formula	space group	system	method	remark	result
Cs5CuBi2	R-3m	(10-10) surface, 5.6 Å film	HSEsol	doubtful: the gap is so narrow that the bands may be crossed or inverted	calculated smallest direct gap 0.089 eV
trigonal Ga6Al2Se5S3	P3m1	-	HSE06+D3	-	calculated smallest direct gap 2.402 eV; hole mass (harmonic mean over directions) 0.654 m_e
tetragonal Al5As4Sb	I-4m2	-	r²SCAN	-	calculated smallest direct gap 1.548 eV
trigonal AgNa2Cl3	P-3m1	-	PBEsol0	-	calculated smallest direct gap 5.012 eV
rhombohedral InAl3As2Sb2	R3m	biaxially strained by -1.5% in the (0001) plane	DD-r2SCANH	-	calculated smallest direct gap 1.320 eV
orthorhombic InGaPAs	Pmm2	-	PBEsol	-	calculated smallest direct gap 0.259 eV
trigonal Al2PSb	P3m1	external pressure of 4 GPa	HSE06	-	calculated smallest direct gap 1.062 eV
monoclinic CsAlTe2	C2/c	-	sX-LDA	-	calculated smallest direct gap 2.619 eV
monoclinic K5Br4I	C2/m	in the unit cell of Tl5Br4I	OFR2	-	calculated smallest direct gap 4.080 eV
MgHg2Zn3S6	P3m1	-	LDA	-	calculated smallest direct gap 0.754 eV
RbGaAsH	P3m1	-	WC	-	calculated smallest direct gap 0.885 eV
TlGaSSe	R3m	-	HISS	-	calculated smallest direct gap 1.093 eV
rhombohedral NaCdCl3	R-3	-	DD-PBE0	-	calculated smallest direct gap 6.687 eV
monoclinic Sr3CaSe8	P2	uniaxial strain ∥ [001]: +1.6%	HSE06	-	calculated smallest direct gap 1.450 eV; energy relative to the unstrained cell 0.671 meV/atom; uniaxial stress, positive in tension 0.462 GPa
monoclinic Cs3RbCu2P2	Pm	-	DD-RSH-CAM	-	calculated smallest direct gap 2.143 eV
monoclinic silicon disulfide	Cc	-	HSE06@PBE	-	calculated smallest direct gap 3.851 eV